Computed values

orthorhombic NiSc6S4 (nickel scandium sulfide) (space group Cmcm, orthorhombic)
functional: r2SCAN
ω_p: 2.32 eV
root-mean-square Fermi velocity: 2.87 ×10⁵ m/s
resistivity–mean free path product (ρλ): 28.8 ×10⁻¹⁶ Ω m²
minimum unscreened plasma frequency: 2.01 eV
highest plasma frequency ω_p in any direction: 2.79 eV
ρλ product along the best axis: 21.2 ×10⁻¹⁶ Ω m²

FeB-type CuEu (100), Eu termination above Cu
functional: r2SCAN
work function: 2.32 eV

tetragonal InScAl2N4 (indium scandium aluminum nitride) (space group I-4m2, tetragonal), at the lattice parameters of YScAl2N4
functional: HSE06
electron effective mass: 0.21 m_e

tetragonal Ru-Zr-Ga compound Ru2ZrGa (space group P4/mmm, tetragonal)
functional: r2SCAN
ω_p: 4.82 eV
root-mean-square Fermi velocity: 5.45 ×10⁵ m/s
resistivity–mean free path product (ρλ): 12.5 ×10⁻¹⁶ Ω m²
minimum unscreened plasma frequency: 4.53 eV
highest plasma frequency ω_p in any direction: 4.96 eV
ρλ product along the best axis: 11.3 ×10⁻¹⁶ Ω m²

PbSe(100)/cubic HfO2(111)
functional: r²SCAN+rVV10
ideal work of separation: 0.49 J/m²
shortest film–substrate distance: 2.62 Å
interface dipole: -0.60 eV

monoclinic C4CsKN6 (space group C2/c, monoclinic)
functional: r²SCAN shifted to the HSE06 gap
static index of refraction (electronic only): 1.65
high-frequency dielectric constant ε_∞: 2.73
589 nm refractive index: 1.68
long-wavelength refractive-index anisotropy: 0.259
optical anisotropy Δn (589 nm): 0.280
Abbe number V_d: 35

cubic Na8O3Se (space group Pm-3m, cubic)
functional: PBEsol
Debye temperature (elastic): 368.2 K

tetragonal Ti-Ag-In compound Ti4AgIn3 (space group I4/mmm, tetragonal)
functional: r2SCAN
resistivity–mean free path product along the worst axis: 102 ×10⁻¹⁶ Ω m²

trigonal Ge10PbSn5 (space group P3m1, trigonal), biaxial ε_∥ = +1%, (0001) plane
functional: r2SCAN
unit-cell edge length a: 4.301 Å
unit-cell edge length c: 28.07 Å
ρ: 5.639 g/cm3
average nearest-neighbor distance: 2.573 Å
d_min(Ge–first shell): 2.445 Å
largest Ge–ligand distance in the first coordination shell: 2.756 Å

Fe5Ga (space group Cmmm), +1.6% biaxial strain in the (001) plane, other dimensions held
functional: r2SCAN
density of electronic states g(E) within roughly 0.2 eV on either side of the Fermi level: 0.503 states/eV per atom
DOS spin polarization near E_F: -33.49 %
max. atomic spin moment m_s: 2.867 μ_B
strain energy: 6.335 meV per atom
average in-plane stress (σ_xx + σ_yy)/2 (tensile > 0): 5.171 GPa

triclinic C18H18N8NiO2 (space group P-1, triclinic)
functional: r²SCAN+rVV10
E_VBM − E_VBM(opposite spin): 0.38 eV
opposite-spin conduction band edge above the CBM: 0.02 eV

luzonite-type AlAs4Ga3, electrons in the conduction band
functional: HSE06 + SOC
Seebeck coefficient (1e+18 cm⁻³ doping, 300 K): -221 μV K⁻¹
Seebeck coefficient (1e+19 cm⁻³ doping, 300 K): -133 μV K⁻¹
Seebeck coefficient (1e+20 cm⁻³ doping, 300 K): -64 μV K⁻¹

cubic LaAlSe3 (lanthanum aluminum selenide) (space group Pm-3m, cubic)
functional: PBEsol
V/N: 23.2 Å^3/atom

orthorhombic Ti-W compound TiW (space group Cmmm, orthorhombic)
functional: MACE-MPA-0 (machine-learned potential)
total energy with respect to the Fd-3m-ordered phase: 9.736 meV per atom

monoclinic Rb3SiTe3 (space group C2/m, monoclinic)
functional: r²SCAN+rVV10
calculated direct band gap with SOC: 2.25 eV

tetragonal BiSc2O2 (bismuth scandium oxide) (space group I4/mmm, tetragonal), (001) facet
functional: r2SCAN
remark: on (001), next to Bi and Sc
E_a(H2(g) dissociative adsorption, r2SCAN): 0.59 eV
dissociation barrier of adsorbed H2 (r2SCAN): 0.68 eV
energy of the H2 dissociation transition state with the r2SCAN functional: 0.59 eV

monoclinic Ba2Sb3 (barium antimonide) (space group P21/c, monoclinic)
functional: DD-r²SCANH with spin-orbit coupling
DD-r²SCANH E_g(min. direct) − E_g(fundamental): 0.19 eV

monoclinic GeSi3Zr4 (space group Pm, monoclinic)
functional: r2SCAN
unscreened free-electron (Drude) plasma energy: 2.66 eV
energy of the lowest plasmon mode: 18.00 eV
opaque-surface solar absorptance α_sol: 46 %
visible light transmittance of a 10 nm film: 28 %
width of the hyperbolic frequency range: 0.00 eV
average interband ε₂ between 800 and 2500 nm: 40

monoclinic Br3OTb2 (space group C2/m, monoclinic)
functional: r²SCAN+rVV10
heat of formation: -2.61 eV/atom

monoclinic CsAlVO(PO4)2·H2O (space group P21/c, monoclinic)
functional: r²SCAN+U
energy above hull (E_hull): 0.0 meV per atom
ρ: 3.26 g/cm3

triclinic BiGaHf2O16PbTi3 (space group P-1, triclinic)
functional: r²SCAN+rVV10
incompressibility: 175 GPa

monoclinic As2O7Ti (space group P21/c, monoclinic)
functional: r2SCAN
static dielectric constant ε_0: 13.3

monoclinic O9P2SnSr2 (space group C2/c, monoclinic)
functional: r2SCAN
one-dimensional r.m.s. amplitude of vibration of strontium atoms at 298 K: 0.097 Å
one-dimensional r.m.s. amplitude of vibration of tin atoms at 298 K: 0.065 Å
one-dimensional r.m.s. amplitude of vibration of phosphorus atoms at 298 K: 0.069 Å
one-dimensional r.m.s. amplitude of vibration of oxygen atoms at 298 K: 0.096 Å

Rb2AgPuBr6 (space group P21/c)
functional: r²SCAN+U
V_zz(Rb): -1.08 ×10²¹ V/m²
rubidium electric field gradient (EFG) asymmetry parameter: 0.76
abs(C_Q) for Rb: 3.49 MHz
maximum rubidium nuclear quadrupole resonance (NQR) frequency: 1.90 MHz
V_zz(Ag): -1.67 ×10²¹ V/m²
silver electric field gradient (EFG) asymmetry parameter: 0.53

CrHfNbO6 (space group P42nm)
functional: r²SCAN+U
modulus of elasticity in shear: 107 GPa
E: 278 GPa
Poisson coefficient: 0.29
ρ: 6.77 g/cm3
B: 222 GPa
universal anisotropy factor A_U: 1.6

monoclinic STe2Y3 (space group C2/m, monoclinic)
functional: r²SCAN+rVV10
resistivity–mean free path product along the worst axis: 83.4 ×10⁻¹⁶ Ω m²

monoclinic Ba(BrO3)2·H2O (space group C2/c, monoclinic), electrons in the conduction band
functional: r²SCAN + SOC
max. power factor/τ (T = 300 K): 13 ×10¹⁰ W/(m K² s)
max. power factor/τ (T = 600 K): 24 ×10¹⁰ W/(m K² s)
max. power factor/τ (T = 900 K): 30 ×10¹⁰ W/(m K² s)

monoclinic SrCaY2Te4 (strontium calcium yttrium telluride) (space group P2/m, monoclinic)
functional: r²SCAN+rVV10
ω_p: 3.86 eV
root-mean-square Fermi velocity: 6.52 ×10⁵ m/s
resistivity–mean free path product (ρλ): 22.4 ×10⁻¹⁶ Ω m²
minimum unscreened plasma frequency: 3.16 eV
highest plasma frequency ω_p in any direction: 4.22 eV
ρλ product along the best axis: 19.1 ×10⁻¹⁶ Ω m²

rhombohedral La8P3SSe4 (space group R-3m, rhombohedral)
functional: r²SCAN+rVV10
avg. Bader vol. (La): 22.9 Å3
avg. Bader vol. (P): 31.8 Å3
avg. Bader vol. (Se): 33.4 Å3
avg. Bader vol. (S): 29.0 Å3

TaS2 (tantalum sulfide), isolated sheet, uniaxial strain ε_yy = +1.2%, y in-plane and ⊥ shortest lattice vector
functional: PBEsol
calculated energy band gap: 0.00 eV

CsPdCl3 (space group Pm-3m)
functional: r²SCAN+rVV10 shifted to the HSE06 gap
static index of refraction (electronic only): 2.99
high-frequency dielectric constant ε_∞: 8.95
589 nm refractive index: 6.99
E_onset (direct absorption, α = 1/μm): 2.17 eV
calculated energy difference ΔE (absorption onset minus band gap): 0.78 eV
E_onset (direct absorption, α = 10/μm): 2.17 eV

orthorhombic Cu-Au-Ga compound Cu5Au6Ga (space group Immm, orthorhombic)
functional: r2SCAN
Re(ε) at 633 nm: -12
imaginary part of the dielectric constant at a wavelength of 633 nm: 5.3